| Formula | Space group | System | Functional | Remark | Result |
|---|---|---|---|---|---|
| NaSi₂N₃ | Cmc2₁ | - | GW (G0W0@r²SCAN) | - | calculated smallest valence-to-conduction band separation at the same k-point 6.64 eV; Z(VBM) 0.80; quasiparticle weight at the conduction band minimum 0.84 |
| LaBiS₃ | P2₁/c | - | r²SCAN shifted to the HSE06 gap+SOC | - | calculated onset energy in excess of the band gap Eg 0.05 eV; direct absorption edge (α = 10 μm⁻¹) 2.20 eV; direct optical absorption coefficient α at λ = 589 nm 4.0 per μm; theoretical maximum power conversion efficiency of a 0.5 μm thick solar cell from direct absorption 21.9 % |
| DyCuPb (101̄0) surface | P6₃mc | top layer CuPb, then 2 Dy | r²SCAN | - | mean in-plane tensile surface stress 0.9 N/m |
| Lu₂Nb₂O₇ | Fd3̄m | - | r²SCAN | - | E_f -3.3 eV atom⁻¹ |
| PaPuGa6 | P-6m2 | - | r²SCAN | - | interband contribution to ε2 at 0.5 eV 78; interband contribution to ε2 at 0.75 eV 56; interband contribution to ε2 at 1 eV 47; interband contribution to ε2 at 1.25 eV 41; interband contribution to ε2 at 1.5 eV 36; interband contribution to ε2 at 2 eV 27 |
| Zr₄Ni₂Al₅ | P2/m | - | r²SCAN | - | Fermi-level density of states 0.47 per eV per atom |
| SrMg₂Rh₂ | P4/mbm | - | HSE | - | density of states within about 0.2 eV of the Fermi energy 0.219 states/eV per atom |
| Ag2MoI4O14 | C2/c | - | r²SCAN | - | E_f -0.7 eV atom⁻¹ |
| ordered Mg₀.₅Cd₀.₅Se₀.₇₅Te₀.₂₅ (112̄0) surface | R3m | 8.7-Å-thick slab | r²SCAN | - | VBM depth below vacuum 5.9 eV |
| Ge(SO3)2 | P21/c | holes | r²SCAN+SOC | The holes are so heavy that they may hop rather than move in bands, which the calculation assumes | peak thermoelectric power factor per relaxation time at room temperature 14 ×10¹⁰ W/(m K² s); peak thermoelectric power factor per relaxation time at 600 K 17 ×10¹⁰ W/(m K² s); peak thermoelectric power factor per relaxation time at 900 K 17 ×10¹⁰ W/(m K² s) |
| WS2 | - | B migration by the interstitial mechanism, bulk 2H, charge -1 | RPA+ on r²SCAN's orbitals | r2SCAN's gap at that k-point is only 0.46 eV in one structure, and the RPA is unsure at small gaps; this method missed its lab check | migration barrier in the (0 0 1) plane 1.46 eV |
| sodium carbodiimide (Na₂CN₂) | C2/m | - | r²SCAN | - | Tr(κL)/3 at room temperature 5.921 W/m·K; direction-averaged lattice contribution to the thermal conductivity at room temperature with every element isotopically pure 5.922 W/m·K |
| cubic ZnSe(110) on tetragonal CuInS₂(110) | - | - | r²SCAN+rVV10 | this method missed its lab check | conduction band offset of ZnSe with respect to CuInS₂ 0.74 eV |
| Mn₂FeTi₃(PO₄)₆ | R3 | - | r²SCAN+U | - | 11 component of the elastic stiffness tensor in Voigt notation 218 GPa; 12 component of the elastic stiffness tensor in Voigt notation 94.5 GPa; 13 component of the elastic stiffness tensor in Voigt notation 85.6 GPa; 33 component of the elastic stiffness tensor in Voigt notation 191 GPa; 44 component of the elastic stiffness tensor in Voigt notation 48.1 GPa; 14 component of the elastic stiffness tensor in Voigt notation -2.1 GPa |
| Ca₃LaP₃ | P2₁3 | - | r²SCAN | - | CBM effective mass 2.00 mₑ |
| AgBi₂SbS₆ | R3 | - | r²SCAN+rVV10 | - | modulus of rigidity (G) 13.0 GPa; E 35.6 GPa; Poisson's ratio ν 0.37; density ρ 5.77 g/cm^3; bulk modulus (K) 40.2 GPa; universal anisotropy index A^U 1.4 |
| ordered CoGa₀.₅Al₀.₅ | Fm3̄m | - | GGA-PBEsol | - | room-temperature resistivity 5 μΩ cm |
| tetragonal Ga₂AsP(100) [zincblende (110)] on cubic YNiBi(110) | - | - | r²SCAN+rVV10 with HSE06 band edges | - | valence band offset of Ga₂AsP with respect to YNiBi -0.72 eV; conduction band offset of Ga₂AsP with respect to YNiBi 0.82 eV |
| Zr₃Mn₇Fe₂ | R3̄m | - | r²SCAN | - | 4d-projected electron count per Zr site in the occupied bands 3.2; occupied Zr 4d band centre relative to EF -1.90 eV; 3d-projected electron count per Mn site in the occupied bands 5.7; occupied Mn 3d band centre relative to EF -2.69 eV; 3d-projected electron count per Fe site in the occupied bands 6.9; occupied Fe 3d band centre relative to EF -2.07 eV |
| GaCrGeS5 | P1 | - | r²SCAN+rVV10 | - | calculated bandgap 1.3 eV |
| LiMgCl3 | C2/m | - | r²SCAN | - | abs(CQ) for Mg 1.24 MHz; position of the highest-frequency peak in the magnesium NQR spectrum 0.365 MHz |
| La₂RhCuAs₂O₂ | P4̄m2 | - | r²SCAN | - | real part of the dielectric function at 633 nm 7.2; imaginary part of the dielectric constant at a wavelength of 633 nm 4.9 |
| CePd₂Sn₄ | Cmcm | - | r²SCAN | - | principal component of the electric field gradient at the palladium site -0.90 ×10²¹ V/m²; palladium electric field gradient (EFG) asymmetry parameter 0.90; abs(CQ) for Pd 14.3 MHz; position of the highest-frequency peak in the palladium NQR spectrum 3.84 MHz |
| Zr3SnC | Pm-3m | (110) surface | r²SCAN | - | vacuum work function 2.9 eV |